DFT results

[r²SCAN] SrAu4Sn (space group C2/m, #12): unit cell volume = 552.5 Å³, number of formula units Z = 4